Calculated properties

We ran r2SCAN+rVV10 on Ra2Mn2Sb2O in P63/mmc and found that its unit cell volume is 402.1 Å³ and its number of atoms in the cell is 14.
We ran r²SCAN on ordered YZrZn1.5Cd0.5 in I4mm and found that its cell volume (16 atoms) is 338.8 Å³.